Task: estimate the SevenNet-0 (machine-learned potential) result for Na2MgZnF6 in R3.
Answer: cell volume V (hexagonal axes) 752.2 Å³ and number of formula units Z 6

Task: estimate the DFT (PBEsol) result for CoIrSi in P6_3/mmc.
Answer: unit cell volume (6 atoms) 71.15 Å³ and volume per atom 11.86 Å³

Q: What does DFT (PBEsol) give for zinc blende AlAs?
A: The cell volume V is 182.7 Å³, the number of formula units Z is 4 and the volume per atom is 22.84 Å³.

Q: What does r2SCAN+rVV10 give for YBiTe3 in R3m?
A: The unit-cell volume (hexagonal axes, 15 atoms) is 517.6 Å³ and the volume per atom is 34.51 Å³.

Q: What does DFT (r2SCAN) give for CrB-type ScSi in Cmcm?
A: The cell volume is 145.0 Å³ and the number of formula units Z is 4.

Q: What does DFT (r2SCAN) give for Ca10AlTi8NbSi10O50 in P-1?
A: The unit cell volume (Z = 1) is 920.0 Å³ and the volume per atom is 11.50 Å³.

Task: estimate the DFT (PBEsol) result for MnP-type PtGe.
Answer: cell volume V 129.3 Å³, number of formula units Z 4 and volume per atom 16.17 Å³

Q: What does DFT (r2SCAN) give for Li9Zn2P2F7 in Pm?
A: The cell volume V is 839.2 Å³ and the number of atoms in the cell is 80.

Q: What does PET-OMat-S (machine-learned potential) give for Pb2HgTe3 in P-3m1?
A: The conventional cell volume (6 atoms) is 199.5 Å³.

Task: estimate the r2SCAN+rVV10 result for CsKHgGe in Pnma.
Answer: cell volume (16 atoms) 580.5 Å³

Task: estimate the DFT (PBEsol) result for NbW2Si6 in C222.
Answer: unit-cell volume (Z = 2) 245.3 Å³

Task: estimate the DFT (r2SCAN) result for RbBaAlF6 in P3m1.
Answer: unit-cell volume (Z = 1) 127.1 Å³

Q: What does DFT (r2SCAN) give for Sc3Co2Ga in P4/mmm?
A: The unit cell volume (Z = 1) is 100.5 Å³ and the volume per atom is 16.75 Å³.

Q: What does DFT (PBEsol) give for BeZn3Te3S in R3m?
A: The unit cell volume (hexagonal axes, Z = 3) is 577.2 Å³.

Q: What does r2SCAN+rVV10 give for C8H24As6BiN2RbS12 in R-3?
A: The cell volume V (hexagonal axes, Z = 3) is 2302 Å³ and the volume per atom is 14.21 Å³.

Task: estimate the r2SCANh result for Sr2CaTeO6 in P2_1/c.
Answer: unit-cell volume (20 atoms) 276.8 Å³ and volume per atom 13.84 Å³

Task: estimate the HSEsol result for IrGe in Pnma.
Answer: volume of the conventional unit cell 120.5 Å³ and number of formula units Z 4

Q: What does rVV10 give for MoWVSnS8 in Cm?
A: The volume of the unit cell (Z = 2) is 471.5 Å³.

Q: What does DFT (r2SCAN) give for YScPt2 in P4/mmm?
A: The cell volume V (Z = 1) is 77.79 Å³.

Task: estimate the r2SCAN+U result for RbPu3F10 in C2/m.
Answer: volume of the conventional unit cell (Z = 4) 896.0 Å³

Q: What does DFT (r2SCAN) give for GaAlB2P4 in Amm2?
A: The unit cell volume is 252.5 Å³ and the number of formula units Z is 2.

Task: estimate the HSE06+D3(BJ) result for Pt3Se4Te2 in P3m1.
Answer: volume of the conventional unit cell (Z = 1) 182.2 Å³

Task: estimate the r2SCAN+rVV10 result for Cd31MoTe24Se8 in Cmm2.
Answer: unit cell volume (Z = 2) 4202 Å³ and volume per atom 32.83 Å³

Task: estimate the DFT (r2SCAN) result for HfRu8Si7 in Pm-3m.
Answer: unit cell volume (16 atoms) 206.4 Å³

Task: estimate the DFT (PBEsol) result for RaBa3N in Cmcm.
Answer: cell volume 981.4 Å³, number of formula units Z 4 and volume per atom 49.07 Å³

Q: What does PET-OMat-S (machine-learned potential) give for NbPtNi in Imm2?
A: The unit cell volume (6 atoms) is 88.44 Å³.

Q: What does DFT (r2SCAN) give for PdTe in R3m?
A: The cell volume V (hexagonal axes) is 409.0 Å³ and the number of formula units Z is 9.

Task: estimate the SevenNet-l3i5 (machine-learned potential) result for SiSn in P6_3mc.
Answer: unit cell volume 112.9 Å³ and number of formula units Z 2

Task: estimate the r2SCAN+rVV10 result for Li5Sb4 in C2/m.
Answer: unit-cell volume 389.2 Å³ and number of atoms in the cell 18

Q: What does DFT (r2SCAN) give for CaZnCdSeO6 in R3 (remark: doubtful: the cells may differ in a second way, such as a distortion that only some of them made, so their differences needn't come from the stated change)?
A: The unit cell volume (hexagonal axes, 30 atoms) is 348.2 Å³.

Q: What does PET-OMat-S (machine-learned potential) give for CoPd5HfGe4 in Amm2?
A: The unit-cell volume is 347.0 Å³ and the number of formula units Z is 2.

Q: What does DFT (PBEsol) give for epsilon-ZrH2?
A: The conventional cell volume (Z = 2) is 53.48 Å³.